Within PBE+D3, spinel ZnCr2S4 (remark: D3 may have made this false; the highest of several) is found to have a LO phonon frequency at Γ of 379 1/cm.